Calculated properties

When NbV2W9 in Immm is calculated with PET-OMat-S (machine-learned potential), the unit-cell volume is 380.7 Å³, the number of atoms in the cell is 24 and the volume per atom is 15.86 Å³. We ran LDA on ZnLaPt2Al2 in P-3m1 and found that its unit-cell volume (Z = 1) is 109.1 Å³. When lanthanum sesquisulfide in Cmc21 is calculated with r²SCAN+rVV10, the unit-cell volume is 508.8 Å³ and the number of formula units Z is 4. We ran SevenNet-0 (machine-learned potential) on NbZr3O8 in R-3m and found that its unit-cell volume (hexagonal axes) is 403.2 Å³ and its number of atoms in the cell is 36.